[r²SCAN] Cs2ReF6 [Fm-3m]: nearest-neighbour Re–F distance = 1.96 angstrom, nearest-neighbour Cs–F distance = 3.23 angstrom
[r²SCAN] Nb5Cr4Mn [P4/mmm]: density of states at the Fermi level = 0.78 per eV per atom